tetragonal AgZn$_{2}$Zr$_{3}$ (P4/mmm, No. 123) by DFT (r2SCAN) => unit cell volume 113.5 Å³, number of atoms in the cell 6, volume per atom 18.92 Å³
cubic CrGeV$_{6}$ (Pm-3, No. 200) by SCAN => unit cell volume (Z = 1) 103.1 Å³
rhombohedral Al$_{2}$O$_{6}$SrZr (R32, No. 155) by MACE-MPA-0 (machine-learned potential) => unit cell volume (hexagonal axes) 315.9 Å³, number of atoms in the cell 30
hexagonal Au$_{3}$Nb$_{4}$ (P6/mmm, No. 191) by DFT (PBEsol) => unit cell volume (7 atoms) 122.1 Å³